Simulation summary

According to Boltzmann equation in r2SCAN+rVV10, InC$_{3}$Te in R-3m (temperature: 300) (remark: without scattering by electrons) has a lattice thermal conductivity (κ$_{xx}$ + κ$_{yy}$ + κ$_{zz}$)/3 at room temperature (r2SCAN, BTE) of 113.46 W/m-K, a smallest eigenvalue of the κ$_{L}$ tensor at room temperature (r2SCAN-BTE) of 0.75 W/m-K and a maximum-to-minimum directional phonon thermal conductivity ratio at room temperature from vdW-corrected r²SCAN of 227.8.
At the Boltzmann equation in r2SCAN+rVV10 level, NiLaCl in P-3m1 (temperature: 300) shows a lattice thermal conductivity (κ$_{xx}$ + κ$_{yy}$ + κ$_{zz}$)/3 at room temperature (r2SCAN, BTE) of 3.04 W/m-K, a mean relative phonon linewidth at room temperature (dispersion-corrected r2SCAN) of 2.3 % and a relative coherence contribution to the lattice thermal conductivity at room temperature (BTE, r2SCAN) of 3.00 %.
At the Boltzmann equation in r2SCAN level, SnPd$_{3}$O$_{8}$ in P2$_{1}$/c (temperature: 300) shows a lattice thermal conductivity (κ$_{xx}$ + κ$_{yy}$ + κ$_{zz}$)/3 at room temperature (r2SCAN, BTE) of 30.52 W/m-K, a smallest eigenvalue of the κ$_{L}$ tensor at room temperature (r2SCAN-BTE) of 26.94 W/m-K, a max-to-min anisotropy ratio of the phonon thermal conductivity at room temperature from r²SCAN BTE calculations of 1.38, a mean phonon Γ/ω at room temperature (r2SCAN BTE) of 0.50 % and a relative coherence contribution to the lattice thermal conductivity at room temperature (BTE, r2SCAN) of 1.19 %.
At the Boltzmann equation in r2SCAN level, ZnGa2GeN4 in Pmn21 (temperature: 300) shows a lattice thermal conductivity (κ$_{xx}$ + κ$_{yy}$ + κ$_{zz}$)/3 at room temperature (r2SCAN, BTE) of 92.56 W/m-K, a smallest eigenvalue of the κ$_{L}$ tensor at room temperature (r2SCAN-BTE) of 89.18 W/m-K, a max-to-min anisotropy ratio of the phonon thermal conductivity at room temperature from r²SCAN BTE calculations of 1.10, a mode-averaged phonon linewidth normalized by frequency at room temperature with the r2SCAN meta-GGA of 0.4 % and a relative coherence contribution to the lattice thermal conductivity at room temperature (BTE, r2SCAN) of 0.25 %.
At the Boltzmann equation in r2SCAN level, Lu$_{2}$SrO$_{4}$ in Pnma (temperature: 300) shows a lattice thermal conductivity (κ$_{xx}$ + κ$_{yy}$ + κ$_{zz}$)/3 at room temperature (r2SCAN, BTE) of 6.02 W/m-K, a κ$_{lat}$ along the lowest-conductivity axis (T = 300 K, r²SCAN) of 3.86 W/m-K, a lattice thermal conductivity anisotropy κ$_{max}$/κ$_{min}$ at room temperature (r2SCAN) of 2.62, a mode-averaged phonon linewidth normalized by frequency at room temperature with the r2SCAN meta-GGA of 2.2 % and a relative coherence contribution to the lattice thermal conductivity at room temperature (BTE, r2SCAN) of 6.30 %.
According to Boltzmann equation in r2SCAN, LuMgGaO4 in R3m (temperature: 300) has a lattice thermal conductivity (κ$_{xx}$ + κ$_{yy}$ + κ$_{zz}$)/3 at room temperature (r2SCAN, BTE) of 15.86 W/m-K, a κ$_{lat}$ along the lowest-conductivity axis (T = 300 K, r²SCAN) of 14.5 W/m-K, a max-to-min anisotropy ratio of the phonon thermal conductivity at room temperature from r²SCAN BTE calculations of 1.14, a mean phonon Γ/ω at room temperature (r2SCAN BTE) of 2.34 % and a relative coherence contribution to the lattice thermal conductivity at room temperature (BTE, r2SCAN) of 1.78 %.
According to Boltzmann equation in r2SCAN, Al$_{2}$GaN$_{3}$ in Cm has a lattice thermal conductivity (κ$_{xx}$ + κ$_{yy}$ + κ$_{zz}$)/3 at room temperature (r2SCAN, BTE) of 129.20 W/m-K, a smallest eigenvalue of the κ$_{L}$ tensor at room temperature (r2SCAN-BTE) of 105.80 W/m-K, a max-to-min anisotropy ratio of the phonon thermal conductivity at room temperature from r²SCAN BTE calculations of 1.47, a mean phonon Γ/ω at room temperature (r2SCAN BTE) of 0.27 % and a relative coherence contribution to the lattice thermal conductivity at room temperature (BTE, r2SCAN) of 0.10 %.
At the Boltzmann equation in r2SCAN+rVV10 level, Y5AgTe4 in I4/m (temperature: 300) (remark: without scattering by electrons; metallic, and in good metals electrons carry most of the heat; the lattice part leaves out scattering by electrons, so may be too high) shows a lattice thermal conductivity (κ$_{xx}$ + κ$_{yy}$ + κ$_{zz}$)/3 at room temperature (r2SCAN, BTE) of 14.48 W/m-K, a smallest eigenvalue of the κ$_{L}$ tensor at room temperature (r2SCAN-BTE) of 12.96 W/m-K and a max-to-min anisotropy ratio of the phonon thermal conductivity at room temperature from r²SCAN BTE calculations of 1.35.
At the Boltzmann equation in r2SCAN+rVV10 level, LaCo4Sn3Sb9 in R3 (temperature: 300) shows a lattice thermal conductivity (κ$_{xx}$ + κ$_{yy}$ + κ$_{zz}$)/3 at room temperature (r2SCAN, BTE) of 4.06 W/m-K, a smallest eigenvalue of the κ$_{L}$ tensor at room temperature (r2SCAN-BTE) of 3.91 W/m-K, a max-to-min anisotropy ratio of the phonon thermal conductivity at room temperature from r²SCAN BTE calculations of 1.11, a mean phonon Γ/ω at room temperature (r2SCAN BTE) of 0.75 % and a relative coherence contribution to the lattice thermal conductivity at room temperature (BTE, r2SCAN) of 4.26 %.
At the Boltzmann equation in r2SCAN level, AuRbO$_{2}$ in Pmmm (temperature: 300) shows a lattice thermal conductivity (κ$_{xx}$ + κ$_{yy}$ + κ$_{zz}$)/3 at room temperature (r2SCAN, BTE) of 10.95 W/m-K, a κ$_{lat}$ along the lowest-conductivity axis (T = 300 K, r²SCAN) of 1.87 W/m-K, a lattice thermal conductivity anisotropy κ$_{max}$/κ$_{min}$ at room temperature (r2SCAN) of 15.1, a mode-averaged phonon linewidth normalized by frequency at room temperature with the r2SCAN meta-GGA of 2.0 % and a relative coherence contribution to the lattice thermal conductivity at room temperature (BTE, r2SCAN) of 1.32 %.
At the Boltzmann equation in r2SCAN+rVV10 level, Cd$_{2}$BaSb$_{2}$ in Pnma (temperature: 300) shows a lattice thermal conductivity (κ$_{xx}$ + κ$_{yy}$ + κ$_{zz}$)/3 at room temperature (r2SCAN, BTE) of 0.74 W/m-K, a smallest eigenvalue of the κ$_{L}$ tensor at room temperature (r2SCAN-BTE) of 0.53 W/m-K, a max-to-min anisotropy ratio of the phonon thermal conductivity at room temperature from r²SCAN BTE calculations of 2.05, a mean phonon Γ/ω at room temperature (r2SCAN BTE) of 3.86 % and a relative coherence contribution to the lattice thermal conductivity at room temperature (BTE, r2SCAN) of 18.75 %.